rhombohedral GaInSe₃ (space group R3m); PBE+D3(BJ); unit-cell volume (hexagonal axes, Z = 3) 381.2 Å³
rhombohedral AlInN₂ (space group R3̄m); PBEsol; unit-cell volume (hexagonal axes) 125.1 Å³; number of formula units Z 3
Na4MnSiF12 (space group R-3m); PBEsol; unit-cell volume (hexagonal axes, Z = 3) 656.5 Å³; volume per atom 12.16 Å³
cubic AlNbRuTi (space group F4̄3m); PBE; unit-cell volume 254.2 Å³; number of atoms in the cell 16
tetragonal baria (BaO) (space group P4₂/mnm); SevenNet-0 (machine-learned potential); unit-cell volume 225.5 Å³; number of atoms in the cell 8
rhombohedral AlGaN₂ (space group R3̄m); PET-OMat-S (machine-learned potential); unit-cell volume (hexagonal axes) 108.9 Å³; number of formula units Z 3; volume per atom 9.074 Å³
Ba24Ge7O36(NO4) (space group I-4m2); r2SCAN; unit-cell volume 2472 Å³; number of atoms in the cell 144
Si4C3Ge (space group P3m1); rev-vdW-DF2; unit-cell volume 107.1 Å³; number of formula units Z 1
cubic Ga₅MgO₈ (space group F4̄3m); r2SCAN; unit-cell volume 595.8 Å³; number of atoms in the cell 56; volume per atom 10.64 Å³
Sc2RhGa5 (space group I4/mmm); r2SCAN; unit-cell volume 260.2 Å³; number of atoms in the cell 16
Tl4GaBr5 (space group I4/mmm); r2SCAN+rVV10; unit-cell volume (Z = 2) 694.8 Å³
rhombohedral AsSSc₂ (space group R3̄m); r2SCAN; unit-cell volume (hexagonal axes, Z = 3) 229.6 Å³
1T-rhodium ditelluride; PBEsol; unit-cell volume (3 atoms) 70.02 Å³
rhombohedral AgCoNbNi₃ (space group R3m); r2SCAN; unit-cell volume (hexagonal axes, Z = 3) 222.6 Å³
orthorhombic tridymite (silicon(IV) oxide) (space group C222₁); BLYP; unit-cell volume 392.7 Å³; number of formula units Z 8; volume per atom 16.36 Å³
monoclinic Cr₂In₄S₇Se (space group Cm); r2SCAN; unit-cell volume 623.8 Å³; number of atoms in the cell 28; volume per atom 22.28 Å³